Simulation summary

BaCuLaSe2Te (Cmcm)
functional: r2SCAN+SOC
remark: The undoped crystal's own electrons and holes change the coefficient by 10 μV/K or more up to 10¹⁸ per cm³ at 900 K, and the second set's often at heavier doping and lower temperature too. Those values hang on the gap, and on giving electrons and holes the same relaxation time. r2SCAN usually makes a gap too narrow. HSE06 gives these bands a gap of 1.56 eV
Seebeck coefficient along a at zero doping and T = 600 K: -125 uV/K
Seebeck coefficient along a at zero doping and T = 900 K: -182 uV/K
intrinsic Seebeck coefficient along the b axis at 600 K: -764 uV/K
intrinsic Seebeck coefficient along the b axis at 900 K: -596 uV/K
intrinsic c-axis thermopower at 600 K: -139 uV/K
intrinsic c-axis thermopower at 900 K: -193 uV/K

HgZnSeS (R3m)
functional: r2SCAN+SOC
remark: The undoped crystal's own electrons and holes change the coefficient by 10 μV/K or more up to 10¹⁸ per cm³ at 600 K and up to 10¹⁹ at 900 K, and the second set's often at heavier doping and lower temperature too. Those values hang on the gap, and on giving electrons and holes the same relaxation time. r2SCAN usually makes a gap too narrow. HSE06 gives these bands a gap of 1.18 eV
Seebeck coefficient along a at zero doping and T = 600 K: -354 uV/K
Seebeck coefficient along a at zero doping and T = 900 K: -221 uV/K
intrinsic c-axis thermopower at 600 K: -441 uV/K
intrinsic c-axis thermopower at 900 K: -283 uV/K

Ag2SeSnTe2 (Cmc21)
functional: r2SCAN+SOC
remark: The undoped crystal's own electrons and holes change the coefficient by 10 μV/K or more up to 10¹⁹ per cm³ at 300 K, up to 10²⁰ at 600 K and up to 10²⁰ at 900 K, and the second set's often at heavier doping and lower temperature too. Those values, of which some even have their sign reversed, hang on the gap, and on giving electrons and holes the same relaxation time. r2SCAN usually makes a gap too narrow. HSE06 gives these bands a gap of 0.37 eV
S (undoped, 300 K): -136 uV/K
S (undoped, 600 K): -98 uV/K
S (undoped, 900 K): -79 uV/K

Cu2GeHgS3Te (Cm)
functional: r2SCAN+SOC
remark: The undoped crystal's own electrons and holes change the coefficient by 10 μV/K or more up to 10¹⁸ per cm³ at 300 K, up to 10¹⁹ at 600 K and up to 10²⁰ at 900 K, and the second set's often at heavier doping and lower temperature too. Those values, of which some even have their sign reversed, hang on the gap, and on giving electrons and holes the same relaxation time. r2SCAN usually makes a gap too narrow. HSE06 gives these bands a gap of 0.80 eV
S (undoped, third-best conducting axis, 300 K): -299 uV/K
S (undoped, third-best conducting axis, 600 K): -198 uV/K
S (undoped, third-best conducting axis, 900 K): -148 uV/K

DyInMg (P-62m)
functional: DFT-HSE06
Seebeck coefficient along a at zero doping and T = 300 K: -3 uV/K
Seebeck coefficient along a at zero doping and T = 600 K: -7 uV/K
Seebeck coefficient along a at zero doping and T = 900 K: -13 uV/K
intrinsic c-axis thermopower at room temperature: -16 uV/K
intrinsic c-axis thermopower at 600 K: -31 uV/K
intrinsic c-axis thermopower at 900 K: -37 uV/K

ZnSnAsP (R3m)
functional: HSE06+SOC
S (undoped, 300 K): -588 uV/K
S (undoped, 600 K): -298 uV/K
S (undoped, 900 K): -218 uV/K

Ag3PTe4 (Pmn21)
functional: HSE06+SOC
Seebeck coefficient along a at zero doping and T = 600 K: 96 uV/K
Seebeck coefficient along a at zero doping and T = 900 K: 66 uV/K
intrinsic Seebeck coefficient along the b axis at room temperature: -510 uV/K
intrinsic Seebeck coefficient along the b axis at 600 K: -61 uV/K
intrinsic Seebeck coefficient along the b axis at 900 K: 66 uV/K

Ag2CdSe2SiTe2 (Fmm2)
functional: HSE06+SOC
S (undoped, 600 K): -448 uV/K
S (undoped, 900 K): -298 uV/K

Tl2ZrS3 (P21/m)
functional: HSE06+SOC
S (undoped, 900 K): 196 uV/K

alpha-GeSe (Pnma)
functional: r2SCAN+SOC
remark: The undoped crystal's own electrons and holes change the coefficient by 10 μV/K or more up to 10¹⁸ per cm³ at 900 K, and the second set's often at heavier doping and lower temperature too. Those values hang on the gap, and on giving electrons and holes the same relaxation time. r2SCAN usually makes a gap too narrow. HSE06 gives these bands a gap of 1.34 eV
S (undoped, 600 K): -540 uV/K
S (undoped, 900 K): -365 uV/K

Ag3CuIn4Te8 (P-4)
functional: r2SCAN+SOC
remark: The undoped crystal's own electrons and holes change the coefficient by 10 μV/K or more up to 10¹⁸ per cm³ at 600 K and up to 10¹⁹ at 900 K, and the second set's often at heavier doping and lower temperature too. Those values, of which some even have their sign reversed, hang on the gap, and on giving electrons and holes the same relaxation time. r2SCAN usually makes a gap too narrow. HSE06 gives these bands a gap of 0.77 eV
S (undoped, 300 K): -454 uV/K
S (undoped, 600 K): -221 uV/K
S (undoped, 900 K): -152 uV/K

Ag3F3O3Se (R3)
functional: r2SCAN+SOC
remark: The undoped crystal's own electrons and holes change the coefficient by 10 μV/K or more up to 10²¹ per cm³ at 300 K, up to 10²¹ at 600 K and up to 10²¹ at 900 K, and the second set's often at heavier doping and lower temperature too. Those values, of which some even have their sign reversed, hang on the overlap, and on giving electrons and holes the same relaxation time. r2SCAN can close a real gap. HSE06 gives these bands a gap of 0.95 eV; The holes are so heavy that they may hop rather than move in bands, which the calculation assumes
Seebeck coefficient along a at zero doping and T = 300 K: -19 uV/K
Seebeck coefficient along a at zero doping and T = 600 K: -45 uV/K
Seebeck coefficient along a at zero doping and T = 900 K: -61 uV/K
intrinsic c-axis thermopower at room temperature: -70 uV/K
intrinsic c-axis thermopower at 600 K: -88 uV/K
intrinsic c-axis thermopower at 900 K: -97 uV/K

ZrSe3 (Cmcm)
functional: r2SCAN+SOC
remark: The undoped crystal's own electrons and holes change the coefficient by 10 μV/K or more up to 10¹⁹ per cm³ at 600 K and up to 10²⁰ at 900 K, and the second set's often at heavier doping and lower temperature too. Those values, of which some even have their sign reversed, hang on the gap, and on giving electrons and holes the same relaxation time. r2SCAN usually makes a gap too narrow
intrinsic c-axis thermopower at room temperature: 946 uV/K
intrinsic c-axis thermopower at 600 K: 563 uV/K
intrinsic c-axis thermopower at 900 K: 430 uV/K

GeP4SnZn2 (I-4)
functional: r2SCAN+SOC
Seebeck coefficient along a at zero doping and T = 900 K: -88 uV/K
intrinsic c-axis thermopower at 900 K: -18 uV/K

BaCaSn (Pnma)
functional: r2SCAN+SOC
remark: The undoped crystal's own electrons and holes change the coefficient by 10 μV/K or more up to 10¹⁹ per cm³ at 600 K and up to 10²⁰ at 900 K, and the second set's often at heavier doping and lower temperature too. Those values, of which some even have their sign reversed, hang on the gap, and on giving electrons and holes the same relaxation time. r2SCAN usually makes a gap too narrow. HSE06 gives these bands a gap of 0.57 eV
intrinsic c-axis thermopower at room temperature: -809 uV/K
intrinsic c-axis thermopower at 600 K: -446 uV/K
intrinsic c-axis thermopower at 900 K: -327 uV/K

AuInLi2 (F-43m)
functional: HSE06+SOC
S (undoped, 300 K): 0 uV/K
S (undoped, 600 K): 0 uV/K
S (undoped, 900 K): -1 uV/K

Ca4NPSe (Cmcm)
functional: HSE06+SOC
Seebeck coefficient along a at zero doping and T = 900 K: -251 uV/K
intrinsic Seebeck coefficient along the b axis at 900 K: -27 uV/K
intrinsic c-axis thermopower at 900 K: -237 uV/K

Ag2IF·H2O (P21)
functional: r2SCAN+SOC
thermoelectric power of the undoped crystal along its lowest-resistivity direction at 900 K: -410 uV/K
undoped Seebeck coefficient along the second-best conducting direction at 900 K: -743 uV/K
S (undoped, third-best conducting axis, 900 K): -797 uV/K

PRhSb (P21/c)
functional: HSE06+SOC
S (undoped, 600 K): 252 uV/K
S (undoped, 900 K): 182 uV/K

Br7STa3 (Cm)
functional: r2SCAN+SOC
remark: The undoped crystal's own electrons and holes change the coefficient by 10 μV/K or more up to 10¹⁸ per cm³ at 600 K and up to 10¹⁹ at 900 K, and the second set's often at heavier doping and lower temperature too. Those values, of which some even have their sign reversed, hang on the gap, and on giving electrons and holes the same relaxation time. r2SCAN usually makes a gap too narrow. HSE06 gives these bands a gap of 1.58 eV; The holes are so heavy that they may hop rather than move in bands, which the calculation assumes
thermoelectric power of the undoped crystal along its lowest-resistivity direction at 600 K: -667 uV/K
thermoelectric power of the undoped crystal along its lowest-resistivity direction at 900 K: -469 uV/K
undoped Seebeck coefficient along the second-best conducting direction at 600 K: -310 uV/K
undoped Seebeck coefficient along the second-best conducting direction at 900 K: -245 uV/K
S (undoped, third-best conducting axis, 600 K): 110 uV/K
S (undoped, third-best conducting axis, 900 K): 28 uV/K

Ag2CdO4 (I41/amd)
functional: r2SCAN+SOC
remark: The undoped crystal's own electrons and holes change the coefficient by 10 μV/K or more up to 10¹⁸ per cm³ at 600 K and up to 10²⁰ at 900 K, and the second set's often at heavier doping and lower temperature too. Those values, of which some even have their sign reversed, hang on the gap, and on giving electrons and holes the same relaxation time. r2SCAN usually makes a gap too narrow. HSE06 gives these bands a gap of 1.99 eV
Seebeck coefficient along a at zero doping and T = 600 K: -517 uV/K
Seebeck coefficient along a at zero doping and T = 900 K: -385 uV/K
intrinsic c-axis thermopower at 600 K: 707 uV/K
intrinsic c-axis thermopower at 900 K: 571 uV/K

S3SeZr2 (Pmn21)
functional: r2SCAN+SOC
remark: The undoped crystal's own electrons and holes change the coefficient by 10 μV/K or more up to 10¹⁸ per cm³ at 900 K, and the second set's often at heavier doping and lower temperature too. Those values hang on the gap, and on giving electrons and holes the same relaxation time. r2SCAN usually makes a gap too narrow. HSE06 gives these bands a gap of 1.45 eV
S (undoped, 600 K): 30 uV/K

AgAsBa (P63/mmc)
functional: r2SCAN+SOC
remark: The undoped crystal's own electrons and holes change the coefficient by 10 μV/K or more up to 10¹⁸ per cm³ at 600 K and up to 10¹⁹ at 900 K, and the second set's often at heavier doping and lower temperature too. Those values hang on the gap, and on giving electrons and holes the same relaxation time. r2SCAN usually makes a gap too narrow. HSE06 gives these bands a gap of 0.65 eV
Seebeck coefficient along a at zero doping and T = 300 K: -80 uV/K
Seebeck coefficient along a at zero doping and T = 600 K: 76 uV/K
Seebeck coefficient along a at zero doping and T = 900 K: 82 uV/K
intrinsic c-axis thermopower at room temperature: -174 uV/K
intrinsic c-axis thermopower at 600 K: 9 uV/K
intrinsic c-axis thermopower at 900 K: 46 uV/K

chalcopyrite BeP2Si
functional: HSE06+SOC
S (undoped, 900 K): -110 uV/K